Crystal  Space group  System  Method  Computed energy band gap of an isolated layer [eV]  Computed monolayer direct band gap [eV]
As2O3  P21  layer: kind 2 of 2  r2SCAN+rVV10  4.38  4.41